formula	space group	method	calculated band gap [eV]
NiMnTe4	P2/m, #10	HSE06	0.00